DFT results

| compound | space group | theory | result |
|---|---|---|---|
| IrGeSe | P21, monoclinic | DFT-PBEsol | unit cell volume 213.0 Å³; number of atoms in the cell 12 |
| Li2Ag2SnTe4 | Ccce | DFT-r2SCAN | unit cell volume (Z = 4) 1102 Å³ |